Simulation summary

compound & symmetry & theory & result \\
\hline
rock salt lead selenide & Fm$\bar{3}$m & PET-OMAD-S (machine-learned potential) & cell volume V 227.5 Å³; number of formula units Z 4; volume per atom 28.44 Å³ \\
trigonal Si$_3$CGe$_2$ & P3m1 & PBEsol & cell volume V (6 atoms) 103.9 Å³; volume per atom 17.31 Å³ \\
cubic iron aluminate & Fd$\bar{3}$m & vdW-DF-cx & cell volume V (56 atoms) 541.5 Å³ \\
orthorhombic ZrTi$_2$Al & Cmcm & PBE & cell volume V 291.5 Å³; number of atoms in the cell 16; volume per atom 18.22 Å³ \\
γ-TiAl & P4/mmm & MEAM (force field) & cell volume V (2 atoms) 33.10 Å³ \\
monoclinic zirconium triselenide & P2$_1$/m & r2SCAN0 & cell volume V 199.1 Å³; number of atoms in the cell 8 \\
monoclinic ZnAl$_2$Se$_3$S & Cm & PET-OMat-S (machine-learned potential) & cell volume V 331.5 Å³; number of formula units Z 2 \\
cubic antiperovskite Ca$_3$NP & - & PBEsol & cell volume V 101.8 Å³; number of formula units Z 1 \\
rhombohedral Ba$_2$ZnGe & R3m & HSE12 & cell volume V (hexagonal axes) 464.9 Å³; number of atoms in the cell 12 \\
cubic BiRhSe & P2$_1$3 & PBEsol & cell volume V 247.7 Å³; number of formula units Z 4 \\
Al2In2N2PAs & P1 & r2SCAN+D3(BJ)-ATM+SOC & cell volume V (8 atoms) 138.9 Å³; volume per atom 17.36 Å³ \\
tetragonal SrLa$_{14}$Y & P4/mmm & r2SCAN & cell volume V (Z = 1) 624.0 Å³ \\
triclinic Mg$_4$Sn$_3$GeP$_8$ & P1 & PET-OMAD-S (machine-learned potential) & cell volume V 386.0 Å³; number of formula units Z 1 \\
BaAg & Cmcm & PBEsol & cell volume V (Z = 4) 273.9 Å³; volume per atom 34.24 Å³ \\
Bi2CuTiS5 & Cmc21 & r2SCAN+rVV10 & cell volume V (Z = 4) 735.1 Å³ \\
orthorhombic HfGaAl & Imma & r2SCAN & cell volume V 200.8 Å³; number of formula units Z 4; volume per atom 16.73 Å³ \\
c-boron nitride & - & BEEF-vdW & cell volume V 47.69 Å³; number of formula units Z 4 \\
cubic Ca$_2$Pd$_6$Sb & Fm$\bar{3}$m & r2SCAN & cell volume V (36 atoms) 706.3 Å³ \\
rhombohedral Ba$_3$Mo$_2$O$_9$ & R$\bar{3}$m & PET-OMat-S (machine-learned potential) & cell volume V (hexagonal axes, 42 atoms) 616.9 Å³ \\
double perovskite Sr$_2$FeSbO$_6$ & P2$_1$/c & r2SCAN+U & cell volume V 249.6 Å³; number of atoms in the cell 20 \\
tetragonal Mn$_4$WIn$_3$ & P4/mmm & PBEsol & cell volume V (Z = 1) 122.4 Å³ \\
Cs4MgAl3Si4 & P-42m & r2SCAN & cell volume V (Z = 1) 359.6 Å³; volume per atom 29.97 Å³ \\
L12 TaCo$_3$ & - & rSCAN & cell volume V 46.61 Å³; number of formula units Z 1 \\
tetragonal La$_5$Ni$_2$As & I4/mcm & r2SCAN & cell volume V (32 atoms) 848.6 Å³ \\